According to DFT-r2SCAN, ScTiAs<sub>2</sub> [R-3m] has a D(E<sub>F</sub>) of 0.48 per eV per atom.

According to DFT-r2SCAN, Sr<sub>2</sub>Rh<sub>3</sub>Ge<sub>5</sub> [Ibam] has a D(E<sub>F</sub>) of 0.43 per eV per atom.

According to DFT-r2SCAN, Ce<sub>3</sub>Ru<sub>2</sub>Au<sub>2</sub>Si<sub>4</sub> [Immm] has a D(E<sub>F</sub>) of 0.57 per eV per atom.

According to DFT-r2SCAN, CaNiZn [Pnma] has a D(E<sub>F</sub>) of 0.44 per eV per atom.

According to r²SCAN+rVV10, Ba<sub>2</sub>SnBr [C2/m] has a D(E<sub>F</sub>) of 0.078 per eV per atom.

At the r²SCAN+rVV10 level, Y<sub>5</sub>Si<sub>2</sub>Te<sub>2</sub> [Cmce] shows a D(E<sub>F</sub>) of 0.62 per eV per atom.

At the DFT-r2SCAN level, Sc<sub>5</sub>Sb<sub>4</sub>Se [Immm] shows a D(E<sub>F</sub>) of 0.26 per eV per atom.

According to r²SCAN+rVV10, LaCuI [P-3m1] has a D(E<sub>F</sub>) of 0.54 per eV per atom.

According to DFT-r2SCAN, Sc<sub>3</sub>TaN<sub>4</sub> [Cmmm] has a D(E<sub>F</sub>) of 0.21 per eV per atom.

According to r²SCAN+rVV10, KInH [R-3m] has a D(E<sub>F</sub>) of 0.013 per eV per atom.

At the DFT-r2SCAN level, ScHfRu [Amm2] shows a D(E<sub>F</sub>) of 0.61 per eV per atom.

At the r²SCAN+rVV10 level, IrBr<sub>2</sub>Cl<sub>2</sub> [P2/m] shows a D(E<sub>F</sub>) of 0.57 per eV per atom.

According to DFT-r2SCAN, SrAuZnGa2 [I-4m2] has a D(E<sub>F</sub>) of 0.41 per eV per atom.

According to DFT-r2SCAN, Ti<sub>6</sub>IrZn [Amm2] has a D(E<sub>F</sub>) of 0.78 per eV per atom.

According to DFT-r2SCAN, Sr<sub>2</sub>Ag<sub>3</sub>Ga<sub>4</sub>Al [P-4m2] has a D(E<sub>F</sub>) of 0.41 per eV per atom.

At the DFT-r2SCAN level, La<sub>12</sub>Ni<sub>5</sub>Zn [Immm] shows a D(E<sub>F</sub>) of 0.85 per eV per atom.